Calculated properties

We ran LDA+U on pyrochlore Mn2Sc2O7 and found that its GBT spin-spiral twist rate is 0 ° per nm.